First-principles data

According to HSE06, C₄H₅ON₂Br in P1̄, #2 has a computed band gap of 5.0 eV.

At the r²SCAN+rVV10 level, C₁₆H₁₆CuO₄ in P1̄, #2 shows a magnetic moment of 0.0 μB/atom.

At the r²SCAN+U level, Rb₂U₃MoO₁₂ (rubidium uranium molybdenum oxide) in C2/m, #12 shows a site moments (Mo) of 1.03 μB.

According to r²SCAN, ZnAs₂O₄ in P4₂/mbc, #135 (at 600 K) has a frequency below which heat is carried (50%) of 48 cm-1 and a frequency below which heat is carried (90%) of 422 cm-1.

At the r²SCAN+U, scaled to measurement level, Mg3BN3 in P63/mmc shows an energy of Mn²⁺'s emission from r2SCAN+U of 2.23 eV.

According to r²SCAN with the coupling to phonons, Nb₄BAs₃ in P6₃/mmc, #194 (spin-orbit: if heavy) has a Sommerfeld coefficient γ in r2SCAN, with any correction for spin-orbit coupling of 5.14 mJ/(mol K²).

At the r²SCAN+rVV10 level, a-Al₀.₄₂Si₀.₃₆Hf₀.₂₂O₁.₂₈N₀.₃₄ (remark: a learned potential made the glass) shows a harmonic heat capacity (500 K) of 0.628 J/(g K) and a harmonic heat capacity (600 K) of 0.663 J/(g K).

According to r²SCAN+D3(BJ), Zr3Te2 in I4/mmm (remark: without LO-TO splitting) has a highest zone-center phonon of 223 cm-1.

At the r²SCAN level, Pd₂SO in Fmmm, #69 shows a volume of 15 Å³/atom.

According to r²SCAN, the Au-Ga-Sn compound Au₃GaSn in P2₁/m, #11 has a states at Fermi level with spin-orbit coupling of 0.34 per eV per atom.

At the r²SCAN+SOC level, CaMgIn in P4/nmm (at 3 GPa) shows a density of states within about 0.2 eV of the Fermi level of 0.372 states/eV per atom.

According to r²SCAN, ZrZnPN in R3̄m, #166 has a quadrupole coupling size (Zn) of 12.3 MHz, a highest NQR line (Zn) of 3.68 MHz, a field gradient Vzz (P) of 2.52 ×10²¹ V/m², a field gradient's asymmetry (P) of 0.00, a field gradient Vzz (N) of -1.17 ×10²¹ V/m² and a field gradient's asymmetry (N) of 0.00.

According to r²SCAN+rVV10, trigonal La₂O₃(0001)/tetragonal CuInS₂(101) has a work of separation of 0.746 J/m², a shortest distance across of 2.07 Å and an interface dipole of -1.04 eV.

According to PBEsol, the Mg-Ta-Au compound Mg₃TaAu₄ in P4/mmm, #123 has a bulk modulus of 114 GPa.

According to PBEsol, a neutral Co vacancy (next to 4 Ag, 4 Co and 4 Nb) in TiNbCo4Ag2 in P-4m2 (32-atom cell) has a mean outward shift of the defect site's first shell of neighbours of -0.003 Å and a largest shift of a host atom of 0.036 Å.

At the r²SCAN+rVV10 level, AlSbSe₄ in C2/m, #12 shows a unscreened plasma energy of free electrons of 1.82 eV, a least unscreened plasma energy over polarisations of 1.49 eV, a lowest plasmon of 18.55 eV, a sunlight absorbed by an opaque piece of 73 %, a daylight through a 10 nm film of 61 % and a width of hyperbolic range of 0.00 eV.

According to r²SCAN, Rb8ZrMo6O24 in C2/m has an elastic constant (C44) of 5.6 GPa, an elastic constant (C55) of 18.1 GPa, an elastic constant (C66) of 9.6 GPa, an elastic constant (C15) of 8.1 GPa, an elastic constant (C25) of 0.0 GPa and an elastic constant (C35) of -3.1 GPa.

At the r²SCAN level, Nb₄WBe₂Si (niobium tungsten beryllium silicide) in I4/mcm, #140 shows a formation energy of -0.4 eV/atom.

At the r²SCAN level, the Y-Sc-In compound Y₃Sc₃In₂ in Pmmm, #47 shows a shear modulus of 34.5 GPa, a Young's modulus of 85.7 GPa, a Poisson ratio of 0.24, a density of 5.02 g/cm³, a hydrostatic bulk modulus of 54.9 GPa and a universal anisotropy index of 0.19.

According to AM05, ordered In₀.₇₅Ga₀.₂₅P in R3̄m, #166 (at 6 GPa) (remark: doubtful) has a density of states within about 0.2 eV of the Fermi level of 0.455 states/eV per atom.

At the r²SCAN level, Ti₃PdO (titanium palladium oxide) in I4/mcm, #140 shows a unscreened plasma energy of free electrons of 2.92 eV, a least unscreened plasma energy over polarisations of 2.54 eV, a lowest plasmon of 8.68 eV, a plasmonic quality −ε1/ε2 at 633 nm of 0.02, a sunlight absorbed by an opaque piece of 43 % and a daylight through a 10 nm film of 25 %.

At the a learned potential level, a-S₅₃Ge₃₅Sb₁₂ shows a density of 3.616 g/cm³, a number density of 38.185 atoms/nm³ and a mean coordination of 2.818.

At the r²SCAN level, the (100) surface of Ba₂Y₂Bi₂S (barium yttrium bismuth sulfide) in I4/mmm, #139 (5.2 Å film) shows a mean distance to the nearest neighbour of 2.991 Å, a distance between the film's outermost nuclei of 3.998 Å and a shortest distance between two atoms of 2.636 Å.

According to r²SCAN+rVV10, Pt₂GeO₆ in C2/m, #12 (at 300 K) has a lattice thermal conductivity of 63 W/(m K), an isotopically pure lattice thermal conductivity of 65 W/(m K), a lattice thermal conductivity in 100 nm grains of 26 W/(m K), a lattice thermal diffusivity of 25 mm²/s, an isochoric heat capacity of 2.52 MJ/(m³ K) and a heat capacity weighted anharmonic linewidth percent of frequency of 0.65.